Sr6ZrO8 (Fm-3m), La(Sr), under the most favorable growth conditions for the defect
functional: r2SCAN with HSE06 band edges
remark: further charges may be stable
midgap formation energy: -1.44 eV

Rb3TaPoSe3 (R3m)
functional: r2SCAN + SOC
valence-band spin splitting Δ_v: 0.00 meV
spin-splitting energy ΔE (CB): 5 meV
SOC-induced spin-splitting parameter α (conduction band): 0.10 eV Å

uranyl selenite (UO2(SeO3)) (P2_1/m)
functional: r2SCAN+rVV10
modulus of rigidity: 24.1 GPa
elastic modulus (E): 58.6 GPa
Poisson ratio (ν): 0.22
crystal density: 6.36 g/cc
inverse volume compressibility: 25.9 GPa
elastic anisotropy index Aᵁ: 7.0

AlGeO3 (P-31m)
functional: hybrid DFT (HSE06)
ion-clamped dielectric constant: 3.21
index of refraction: 1.79
birefringence: 0.079
sub-bandgap reflectance: 0.080
α_e: 5.89 Å³ per formula unit

YScO2S (P2_1/m)
functional: DFT (r2SCAN)
effective electron mass at 8° to the c direction: 0.73 mₑ
m_n* at 8° to the bc-plane normal: 0.99 mₑ
m_e* along b: 1.0 mₑ

Rb2GaAlSn4 (P2_1), temperature: 900, bands: hse06, carriers: electrons, doping: 19
functional: phonons at Γ and the response to a field (r2SCAN)
static dielectric constant ε_s (AMSET input): 21.7
effective polar phonon frequency in energy units: 6 meV

MgHfPt2Sb2 (I-42d), electron carriers
functional: HSE06 + SOC
maximum S²σ/τ at 300 K for abs(S) ≥ 100 μV/K: 0.86 ×10¹⁰ W/(m K² s)
maximum S²σ/τ at 600 K for abs(S) ≥ 100 μV/K: 3.4 ×10¹⁰ W/(m K² s)

Sb3Se4 (C2/m), (20-1) facet, Se termination above Sb, Se and Sb
functional: r2SCAN+rVV10
work function: 4.3 eV

Fe4O5F3 (Pc)
functional: r2SCAN+U
energy separation to the next valence band of the same spin: 0.00 eV

monolayer PdSe2 on Mo(100)
functional: r2SCAN+rVV10
remark: the sheet didn't stay whole
unrelaxed work of separation W_sep: 5.271 J/m2
interface distance d: 1.594 Å
work function Φ of the contact: 3.895 eV
vacuum level change (sheet-covered minus bare surface): 1.178 eV

La8YMg2 (C2/m)
functional: DFT (r2SCAN)
NN La–Mg separation: 3.32 Å
NN La–Y separation: 3.50 Å

Ga2SbP (I-42d)
functional: r2SCAN+rVV10
a-axis lattice thermal conductivity at 300 K (r2SCAN, phonon BTE): 28.51 W/(m·K)
lattice thermal conductivity along the b axis at 300 K (BTE, r2SCAN): 28.51 W/(m·K)
phonon thermal conductivity along the c axis at 300 K from r2SCAN Boltzmann transport calculations: 25.21 W/(m·K)
phonon mean free path at 50% cumulative lattice thermal conductivity at 300 K (BTE, r2SCAN): 285.6 nm
isotropic average of the lattice thermal conductivity tensor at 300 K without isotopic disorder (phonon Boltzmann equation, r2SCAN meta-GGA): 28.51 W/(m·K)
four-phonon scattering rate of heat-carrying phonons normalized to their total rate at 300 K (Boltzmann equation, r2SCAN functional): 13.7 %

PbSnTe2 (R3m)
functional: r2SCAN + SOC
remark: The undoped crystal's own electrons and holes change the coefficient by 10 μV/K or more up to 10¹⁹ per cm³ at 300 K, up to 10²⁰ at 600 K and up to 10²⁰ at 900 K, and the second set's often at heavier doping and lower temperature too. Those values, of which some even have their sign reversed, hang on the gap, and on giving electrons and holes the same relaxation time. r2SCAN usually makes a gap too narrow. HSE06 gives these bands a gap of 0.16 eV
undoped Seebeck coefficient α at 300 K (scattering rate ∝ DOS): 65 uV/K
undoped Seebeck coefficient α at 900 K (scattering rate ∝ DOS): -25 uV/K

YNiCu11 (C2/m)
functional: DFT (r2SCAN)
volume per atom: 13 Å³ per atom

Ba2YCr3O7 (Pmmm), at 300 K
functional: r2SCAN+U
lattice thermal conductivity: 5.7 W/(m·K)
lattice thermal conductivity κ_l in the absence of isotopic disorder: 5.8 W/(m·K)
lattice thermal conductivity at a grain size of 100 nm: 4.2 W/(m·K)
lattice contribution to the thermal diffusivity: 2.3 mm²/s
isochoric heat capacity Cv: 2.52 MJ/(m³ K)
anharmonic linewidth/frequency (heat-capacity-weighted, %): 2.0

C18H15NO2 (P2_1), under an applied pressure of 1.5 GPa
functional: TASK
remark: doubtful
hole effective mass (harmonic mean over directions): 4.372 mₑ

CoRhIr2 (C2/m)
functional: DFT (r2SCAN)
single-crystal elastic constant C44: 205 GPa
single-crystal elastic constant C55: 161 GPa
single-crystal elastic constant C66: 144 GPa
single-crystal elastic constant C15: 17.0 GPa
single-crystal elastic constant C25: 22.3 GPa
single-crystal elastic constant C35: -58.8 GPa

Rb2SeCl6 (Fm-3m)
functional: hybrid DFT (HSE06)
calculated bandgap: 3.4 eV

cubic disodium sulfide, Na(i)
functional: hybrid DFT (HSE06)
charge-state transition level (+1/0) referenced to the VBM: 3.42 eV
charge-state transition level (+1/0) under the CBM: 0.11 eV

CaMg2Sb2 (P-3m1), (10-11) facet, Mg termination above Sb
functional: r2SCAN+rVV10
surface energy σ: 0.6 J/m2

WReS3Se (P3m1)
functional: r2SCAN+D3(BJ)
calculated bandgap: 0.0 eV

AcMnAsO6 (P312)
functional: r2SCAN+U
hull distance: 41 meV per atom
crystal density: 6.52 g/cc
formation energy E_f calculated with spin–orbit coupling (SOC): -2.400 eV per atom

C2H8N2O7V2Zn2 (P2_1)
functional: r2SCAN+U+rVV10
N 2p PDOS per atom integrated over occupied states: 4.1
centre of gravity of the occupied N 2p states with respect to the top of the valence band: -4.71 eV
H 1s PDOS per atom integrated over occupied states: 0.6
centre of gravity of the occupied H 1s states with respect to the top of the valence band: -5.05 eV
Zn 3d PDOS per atom integrated over occupied states: 9.9
centre of gravity of the occupied Zn 3d states with respect to the top of the valence band: -4.14 eV

Ti12InGa3 (Pmmm)
functional: DFT (r2SCAN)
log-log slope of magnetic moment versus volume: 3.16
inverse volume compressibility: 113 GPa